DFT results

Formula; Symmetry; Case; Functional; Remark; Result
orthorhombic ordered GaP0.75Sb0.25; Amm2; -; PET-MAD-S 1.6+D3(BJ) (machine-learned potential); -; "lowest optical phonon at the zone centre (negative if imaginary) 52.17 cm⁻¹; mean lattice thermal conductivity at 300 K 27.25 W/(m K); mean lattice thermal conductivity at 300 K with a single isotope of each element 28.24 W/(m K)"
tetragonal AlPS4; P-42c; Al 2p, reference: aluminium, in space group 225; r²SCAN; -; "binding energy from the valence band top 73.18 eV; binding energy shift 0.48 eV; initial state part of the shift -0.93 eV; screening part of the shift 1.42 eV"
orthorhombic Si2N2O; -; C_i diffusion, q = -2; RPA+ on r2SCAN's orbitals; this method missed its lab check; migration barrier (along [0 0 1]) 2.07 eV
trigonal ZnAl2GeO6; P-3m1; -; SevenNet-l3i5+D3(BJ) (machine-learned potential); -; "shear modulus (Hill average) 50.28 GPa; Young's modulus (Hill average) 127.5 GPa; elastic constant C11 291.5 GPa; elastic constant C12 128.4 GPa; elastic constant C13 35.81 GPa; elastic constant C33 71.88 GPa"
orthorhombic CsCuSe4; P2_12_12_1; -; r2SCAN+rVV10; -; calculated band gap 1.30 eV
α-RuP4; P2_1/c; calculated at 300 K; r²SCAN; -; "frequency below which heat is carried (50%) 100 cm-1; frequency below which heat is carried (90%) 210 cm-1"
orthorhombic KNbTeO6; Ima2; -; HSE; -; calculated band gap 4.15 eV
cubic LiZrPdGa; P-43m; -; HSE; doubtful: it includes the strain energy of another functional's geometry; energy of formation -0.61 eV per atom